First-principles data

compound & space group & theory & result \\
\hline
Zr$_{3}$La$_{2}$O$_{9}$ & No. 12 & r2SCAN+rVV10 & volume of the unit cell (Z = 4) 824.3 Å³ \\
CsSbSe2 & P21/c & r2SCAN+rVV10 & unit cell volume (16 atoms) 562.7 Å³ \\
NaTlSe2 & R-3m & BEEF-vdW & volume of the unit cell (hexagonal axes, 12 atoms) 321.6 Å³; volume per atom 26.80 Å³ \\
GaInN$_{2}$ & No. 160 & GGA-PBEsol & unit cell volume (hexagonal axes) 160.9 Å³; number of formula units Z 3 \\
CaTiO3 & R-3 & rigid-ion Morse (force field) & unit cell volume (hexagonal axes, Z = 6) 370.7 Å³ \\
CuPtCoTi & No. 216 & HSE06 & unit cell volume 208.5 Å³; number of atoms in the cell 16; volume per atom 13.03 Å³ \\
monoclinic CdIn$_2$GeSb$_3$As & #8 & GGA-PBEsol & volume of the unit cell 498.3 Å³; number of formula units Z 2 \\
rhombohedral NbNaO$_{3}$ & No. 161 & MACE-MPA-0 (machine-learned potential) & unit cell volume (hexagonal axes) 378.1 Å³; number of atoms in the cell 30; volume per atom 12.60 Å³ \\
Fe$_{4}$MnSiB$_{2}$ & No. 140 & r²SCAN & cell volume V (Z = 4) 315.8 Å³; volume per atom 9.870 Å³ \\
RhNb & No. 10 & r²SCAN & unit cell volume (6 atoms) 94.05 Å³ \\
Pu$_{2}$Rb$_{2}$F$_{7}$ & No. 65 & r2SCAN+U & volume of the unit cell (Z = 2) 439.3 Å³; volume per atom 19.97 Å³ \\
Au2AsS2 & C2/m & r2SCAN+rVV10 & conventional cell volume (20 atoms) 454.0 Å³ \\
graphite (C) & P63/mmc & optB86b-vdW & cell volume V (4 atoms) 35.00 Å³; volume per atom 8.750 Å³ \\
PtTe & No. 84 & MACE-MPA-0 (machine-learned potential) & volume of the conventional unit cell 399.0 Å³; number of atoms in the cell 16 \\
Zn$_{3}$CaS$_{4}$ & No. 31 & r²SCAN & volume of the conventional unit cell (Z = 10) 1639 Å³ \\
ZrGeS3Se & Cmc21 & optB86b-vdW & unit cell volume 535.1 Å³; number of atoms in the cell 24 \\
CoNiCu & P3m1 & GGA-PBE & volume of the conventional unit cell (3 atoms) 33.69 Å³ \\
CsInO & Cmce & r2SCAN+rVV10 & volume of the unit cell (Z = 8) 629.5 Å³; volume per atom 26.23 Å³ \\
C8H7BrS2 & P-1 & HSE06+D3 & unit cell volume (36 atoms) 456.0 Å³ \\
Bi3GeSe6 & Cmc21 & r2SCAN+rVV10 & conventional cell volume (40 atoms) 1132 Å³ \\
RbS$_{4}$I & No. 216 & GGA-PBE & cell volume (Z = 4) 922.3 Å³; volume per atom 38.43 Å³ \\
BaTeO$_{3}$ & No. 160 & r2SCAN+rVV10 & unit-cell volume (hexagonal axes, Z = 3) 254.8 Å³ \\
NdCuGa3 & I4mm & GGA-PBEsol & unit cell volume 180.6 Å³; number of formula units Z 2 \\
V$_{4}$SiGe$_{3}$ & No. 146 & r²SCAN & unit cell volume (hexagonal axes) 334.0 Å³; number of atoms in the cell 24 \\
Zn$_{2}$SrO$_{3}$ & No. 36 & r2SCAN+rVV10 & volume of the unit cell (24 atoms) 336.2 Å³; volume per atom 14.01 Å³ \\
MgBeCd4Zn2Te8 & Cm & MACE-MPA-0 (machine-learned potential) & cell volume (Z = 2) 1051 Å³ \\
Ir$_{3}$YP & No. 107 & r²SCAN & unit cell volume 165.7 Å³; number of formula units Z 2 \\
γ′-GaSe & - & PET-OMAD-S+D3(BJ) (machine-learned potential) & cell volume V (hexagonal axes) 275.6 Å³; number of formula units Z 6 \\
SnInPd$_{2}$ & No. 47 & GGA-PBEsol & unit cell volume (Z = 4) 288.7 Å³ \\
Pb$_{2}$Ag$_{2}$Se$_{3}$ & No. 12 & GGA-PBEsol & cell volume 346.5 Å³; number of formula units Z 2 \\
Li$_{2}$K$_{2}$STe & No. 99 & PET-OMAD-S (machine-learned potential) & unit cell volume 149.5 Å³; number of formula units Z 1 \\
smithsonite (ZnCO$_{3}$) & - & PBEsol+D3(BJ) & cell volume V (hexagonal axes, Z = 6) 277.8 Å³ \\